DFT results

1. Rb2LiIrBr6 (space group Fm-3m): r2SCAN+rVV10 unit cell volume (Z = 4) 1126 Å³, volume per atom 28.15 Å³
2. Si4C3Ge (space group P-43m, no. 215): PET-OMAD-S (machine-learned potential) volume of the conventional unit cell (8 atoms) 101.2 Å³, volume per atom 12.65 Å³
3. Na2SrWF8 (space group Pmmm, no. 47): r2SCAN+U unit cell volume 159.2 Å³, number of formula units Z 1, volume per atom 13.27 Å³
4. MgTe (space group P3m1): r2SCAN+rVV10 unit cell volume (62 atoms) 2136 Å³
5. Mg2ZnAs2 (space group P3m1, no. 156): HSE06 cell volume V (5 atoms) 100.3 Å³, volume per atom 20.06 Å³
6. Ag6Si2O7 (space group P2/c): r2SCAN cell volume V 403.1 Å³, number of formula units Z 2
7. TaNiSi (space group Pnma): MACE-MPA-0 (machine-learned potential) unit cell volume (12 atoms) 160.3 Å³
8. ZnCd4S5 (space group I-4, no. 82): PET-MAD-S 1.6 (machine-learned potential) conventional cell volume (20 atoms) 481.1 Å³
9. BaRu2Sb2 (space group I4/mmm, no. 139): r2SCAN unit-cell volume 246.2 Å³, number of formula units Z 2
10. Ba3BiTe2O9 (space group P-3m1, no. 164): r2SCAN unit cell volume 243.8 Å³, number of atoms in the cell 15
11. InNbCu4 (space group F-43m, no. 216): HSE06 unit cell volume 346.4 Å³, number of atoms in the cell 24
12. Bi4As3Se (space group Pm, no. 6): LDA volume of the unit cell 214.3 Å³, number of formula units Z 1